Calculated properties

At the PW91 level, rock-salt ScN shows a conventional cell volume of 91.24 Å³ and a number of formula units Z of 4.
According to r2SCAN, rhombohedral Fe6IrSi (space group R-3m) has a unit cell volume (hexagonal axes) of 290.6 Å³ and a number of formula units Z of 3.
According to optB86b-vdW, orthorhombic CsPbI2Br (space group Pnma) has a conventional cell volume (Z = 4) of 889.2 Å³ and a volume per atom of 44.46 Å³.
At the r2SCAN level, monoclinic Be2Si2As3P (space group C2) shows a volume of the conventional unit cell of 293.9 Å³, a number of formula units Z of 2 and a volume per atom of 18.37 Å³.
At the MACE-MPA-0 (machine-learned potential) level, trigonal In5GaNAs5 (space group P3m1) shows a unit-cell volume (Z = 1) of 320.0 Å³ and a volume per atom of 26.67 Å³.
At the SevenNet-0 (machine-learned potential) level, tetragonal CoCu3 (space group P4/nmm) shows a volume of the unit cell of 92.94 Å³ and a number of atoms in the cell of 8.
At the r2SCAN level, orthorhombic Sc4CoAs (space group Pnma) shows a cell volume (Z = 4) of 465.8 Å³.
According to r2SCAN, double perovskite Sr2YbSbO6 has a cell volume V (20 atoms) of 276.0 Å³.
At the PET-MAD-S 1.6 (machine-learned potential) level, rhombohedral GaAl6As5P2 (space group R3m) shows a volume of the unit cell (hexagonal axes, 42 atoms) of 932.0 Å³.
According to r2SCAN, BeGaBO4 (space group R-3) has a volume of the unit cell (hexagonal axes) of 1125 Å³ and a number of atoms in the cell of 126.
At the PET-MAD-S 1.6+D3(BJ) (machine-learned potential) level, trigonal HgZnBiI (space group P3m1) shows a cell volume V (4 atoms) of 139.7 Å³.
At the PBEsol level, beta-TiCu3 shows a unit-cell volume of 99.06 Å³ and a number of formula units Z of 2.